Nb2CoRh (P4/mmm)
functional: r²SCAN
E_hull: 70 meV per atom
cohesion energy: 5.98 eV per atom
N(E_F): 0.74 per eV per atom
band-structure Sommerfeld coefficient γ_band: 7.00 mJ/(mol K²)
D_calc: 9.59 g/cm^3

caesium trivanadate (CsV3O8) (P2_1/m)
functional: r2SCAN+rVV10, harmonic, at constant volume
harmonic heat capacity at 298 K by r2SCAN: 217 J/(mol K)

Ti3Ni2Ir2 (C2/m)
functional: r²SCAN
E_hull: 106 meV per atom
cohesion energy: 6.02 eV per atom
N(E_F): 0.68 per eV per atom
band-structure Sommerfeld coefficient γ_band: 11.20 mJ/(mol K²)
D_calc: 11.13 g/cm^3
E_form (SOC): -0.641 eV per atom

LaNi2Al5 (Immm)
functional: r²SCAN
E_hull: 0.0 meV per atom
cohesion energy: 4.54 eV per atom
N(E_F): 0.31 per eV per atom
band-structure Sommerfeld coefficient γ_band: 5.92 mJ/(mol K²)
D_calc: 4.78 g/cm^3

Zr3Rh2In3 (P-62m)
functional: r²SCAN
E_hull: 0.0 meV per atom
cohesion energy: 5.09 eV per atom
N(E_F): 0.37 per eV per atom
band-structure Sommerfeld coefficient γ_band: 6.88 mJ/(mol K²)
D_calc: 8.54 g/cm^3

hexagonal Ni3In, (10-10)-oriented surface, 13.7 Å film
functional: PBEsol+DMFT
coefficient of the T-linear term in the electronic heat capacity: 32.580 mJ/(mol K²)

L12 TiZn3 (Pm-3m)
functional: PBEsol+DMFT
coefficient of the T-linear term in the electronic heat capacity: 10.620 mJ/(mol K²)

CuNb2Te4 (C2/m)
functional: r²SCAN
E_hull: 77 meV per atom
cohesion energy: 4.09 eV per atom
N(E_F): 0.48 per eV per atom
band-structure Sommerfeld coefficient γ_band: 7.98 mJ/(mol K²)
D_calc: 7.54 g/cm^3
E_form (SOC): -0.397 eV per atom

CaLaNi8C2 (P6/mmm)
functional: r²SCAN
E_hull: 14 meV per atom
cohesion energy: 5.07 eV per atom
N(E_F): 0.65 per eV per atom
band-structure Sommerfeld coefficient γ_band: 18.4 mJ/(mol K²)
D_calc: 7.58 g/cm^3

FeCoAs (F-43m)
functional: r²SCAN
E_hull: 87 meV per atom
cohesion energy: 4.23 eV per atom
N(E_F): 0.24 per eV per atom
band-structure Sommerfeld coefficient γ_band: 1.74 mJ/(mol K²)
D_calc: 7.61 g/cm^3

Ba2Y3S6 (C2/m)
functional: r2SCAN+rVV10
E_hull: 39 meV per atom
cohesion energy: 5.69 eV per atom
N(E_F): 0.25 per eV per atom
band-structure Sommerfeld coefficient γ_band: 6.5 mJ/(mol K²)
D_calc: 4.04 g/cm^3

CaYMgAg (P4mm)
functional: r²SCAN
E_hull: 28 meV per atom
cohesion energy: 2.89 eV per atom
N(E_F): 0.65 per eV per atom
band-structure Sommerfeld coefficient γ_band: 6.12 mJ/(mol K²)
D_calc: 4.04 g/cm^3

Sc2AuIn (P4/mmm)
functional: r²SCAN
E_hull: 24 meV per atom
cohesion energy: 4.16 eV per atom
N(E_F): 0.66 per eV per atom
band-structure Sommerfeld coefficient γ_band: 6.16 mJ/(mol K²)
D_calc: 7.96 g/cm^3
E_form (SOC): -0.712 eV per atom

Zn2MnTeO6 (C2/c)
functional: r2SCAN+U
phonon entropy S_ph(50 K): 13 J/(mol K)
phonon entropy S_ph(100 K): 49 J/(mol K)
phonon entropy S_ph(200 K): 129 J/(mol K)
phonon entropy S_ph(298 K): 197 J/(mol K)
phonon entropy S_ph(600 K): 347 J/(mol K)
phonon entropy S_ph(1000 K): 468 J/(mol K)

LaCo3Cu2 (P6/mmm)
functional: PBEsol+DMFT
coefficient of the T-linear term in the electronic heat capacity: 125.64 mJ/(mol K²)

KLiTlFeF6 (F-43m)
functional: r2SCAN, quasi-harmonic to first order, at constant pressure, with the electrons' part, if any
heat capacity at constant pressure at 300 K (r2SCAN): 239 J/(mol K)

LaAuGa (C2/m)
functional: r²SCAN
E_hull: 44 meV per atom
cohesion energy: 4.26 eV per atom
N(E_F): 0.54 per eV per atom
band-structure Sommerfeld coefficient γ_band: 3.84 mJ/(mol K²)
D_calc: 9.54 g/cm^3
E_form (SOC): -0.881 eV per atom

amorphous Ga25Ge14Se61
functional: r2SCAN+rVV10
remark: a learned potential made the glass
S_vib at T = 300 K: 4.61 k_B per atom
vibrational zero-point energy: 28.4 meV per atom

La2Ir2Si2C (C2/m)
functional: r²SCAN
E_hull: 80 meV per atom
cohesion energy: 6.45 eV per atom
N(E_F): 0.54 per eV per atom
band-structure Sommerfeld coefficient γ_band: 8.89 mJ/(mol K²)
D_calc: 9.05 g/cm^3
E_form (SOC): -0.862 eV per atom

BaPtF (R-3m)
functional: r²SCAN
phonon entropy S_ph(50 K): 17.1 J/(mol K)
phonon entropy S_ph(100 K): 46.5 J/(mol K)
phonon entropy S_ph(200 K): 89.7 J/(mol K)
phonon entropy S_ph(298 K): 117.6 J/(mol K)
phonon entropy S_ph(600 K): 168.9 J/(mol K)
phonon entropy S_ph(1000 K): 206.7 J/(mol K)

La3Mg4Ge4 (Immm)
functional: r²SCAN
E_hull: 34 meV per atom
cohesion energy: 3.78 eV per atom
N(E_F): 0.29 per eV per atom
band-structure Sommerfeld coefficient γ_band: 7.5 mJ/(mol K²)
D_calc: 5.07 g/cm^3

YRh6Sb4 (P-6m2)
functional: r²SCAN
E_hull: 0.0 meV per atom
cohesion energy: 4.90 eV per atom
N(E_F): 0.50 per eV per atom
band-structure Sommerfeld coefficient γ_band: 12.9 mJ/(mol K²)
D_calc: 9.97 g/cm^3
E_form (SOC): -0.628 eV per atom

LaIrSb (P-62m)
functional: r²SCAN
E_hull: 108 meV per atom
cohesion energy: 5.46 eV per atom
N(E_F): 0.69 per eV per atom
band-structure Sommerfeld coefficient γ_band: 4.86 mJ/(mol K²)
D_calc: 10.81 g/cm^3
E_form (SOC): -0.906 eV per atom

TaV5C3 (C2/m)
functional: r2SCAN+DMFT at 600 K with a fixed double counting
magnetic-ion contribution to the states at the poorer edge of the DMFT gap (0 if there is no gap or a wide band sets it): 0.00 %
electronic heat capacity coefficient by DMFT: 16.11 mJ/(mol K²)